formula & symmetry & method & remark & result \\
\hline
Sn$_4$PtNi$_3$La$_2$ & P$\bar{4}$m2 & DFT (r2SCAN) & - & resistivity times mean free path along worst axis 18.3 ×10⁻¹⁶ Ω m² \\
ZrMg$_2$ & C2/m & DFT (r2SCAN) & - & states at the Fermi level 0.65 per eV per atom \\
HfLa$_2$BaO$_6$ & R3 & DFT (LDA) & doubtful: it includes the strain energy of another functional's geometry & energy of formation -3.6 eV/atom \\
chalcopyrite NaPN2 & I-42d & DFT (r2SCAN) & - & electrons per atom (filled shells, P 3p) 1.5; band centre from the valence band top (filled shells, P 3p) -6.48 eV; electrons per atom (filled shells, N 2p) 4.5; band centre from the valence band top (filled shells, N 2p) -2.82 eV \\